Computed values

According to DFT-r2SCAN, Sr5Zn6 [Cmmm] has a shear modulus of 10.8 GPa, a Young's modulus of 28.6 GPa, a Poisson ratio of 0.33, a density of 4.22 g/cm³, a hydrostatic bulk modulus of 27.4 GPa and a universal anisotropy index of 0.73.